Calculated properties

Formula, Symmetry, Case, Method, Remark, Result
LaRh2GeSb, No. 129, -, r2SCAN, -, real part of the dielectric function at 633 nm -0.56; Im(ε) at 633 nm 13
CoRuAsO6, No. 163, -, r2SCAN+U, -, rigidity modulus 78.1 GPa; Young's modulus 201 GPa; Poisson coefficient 0.29; density ρ 5.89 g/cm3; inverse volume compressibility 145 GPa; A^U 0.65
BaRh(BO3)2, No. 148, -, r2SCAN, -, electric field gradient Vzz at Ba -12.2 ×10²¹ V/m²; EFG asymmetry (Ba) 0.27; magnitude of the Ba quadrupole coupling constant 69.4 MHz; highest Ba NQR frequency 35.1 MHz; electric field gradient Vzz at Rh -18.7 ×10²¹ V/m²; EFG asymmetry (Rh) 0.29
non-crystalline Ge17Se55S28, -, -, r2SCAN+rVV10, a learned potential made the glass; this method failed its lab check; its conductivities tend to be low, Allen-Feldman thermal conductivity at 300 K 0.127 W/m·K; heat diffusivity at 300 K 0.0996 mm²/s
non-crystalline As19Se81, -, -, r2SCAN+rVV10, a learned potential made the glass, "constant-volume specific heat (harmonic approximation, 500 K) 0.313 J/g·K; constant-volume specific heat (harmonic approximation, 600 K) 0.315 J/g·K"
V-Fe-Ga compound VFe3Ga, No. 63, -, r2SCAN, -, density of states at the Fermi energy 0.60 per eV per atom
La2SbS, R-3m, -, r2SCAN+rVV10, -, shortest La–S bond length 3.02 Å; shortest La–Sb bond length 3.19 Å
K2MgB4N4H20, No. 88, -, r2SCAN, -, C16 -3.1 GPa
Sn3TeSeI2, Cm, -, AM05, doubtful: it includes the strain energy of another functional's geometry, heat of formation -0.4 eV per atom
yttrium tungsten nitride (YWN3), No. 40, -, r2SCAN, -, total (electronic + ionic) dielectric constant 20
inverse spinel CoGa2O4, No. 74, -, r2SCAN+U, -, "hole mass along the b-axis 1.4 m0; hole effective mass along the a axis 1.6 m0; c-axis hole mass mh,c 21 m0"
ZnAl2Se3S, No. 1, temp. 300 K, r2SCAN, -, κ_lat (a axis) 9.6 W/m·K; lattice thermal conductivity along the b axis 9.7 W/m·K; κph ∥ c 11 W/m·K
Co-Pt compound Co4Pt3, No. 139, -, r2SCAN, -, maximum on-site magnetic moment 2.10 μB; saturation magnetisation μ_0M_s 1.14 T; absolute spin polarisation at the Fermi level 59 %; E(lowest non-FM order) − E(FM) 6.7 meV per magnetic atom
trigonal CaMg2N2 (0001)/orthorhombic CaPtO3 (001) stack, -, -, r2SCAN+rVV10, -, shortest nearest-neighbor distance across the interface 1.92 Å
PtAg15, P-6m2, -, r2SCAN, -, mean imaginary dielectric constant ε₂ due to interband transitions at wavelengths of 800 to 2500 nm 18
zirconium nickel bismuth antimonide (Zr3Ni4Bi2Sb2), No. 121, temp. 600 K, r2SCAN, -, 3rd-order/2nd-order force ratio in percent for thermal displacements with classical statistics 19; 100 × τ_4ph⁻¹/τ_total⁻¹ for heat-carrying modes 5; coherences' conductivity κC as a percentage of total lattice thermal conductivity 6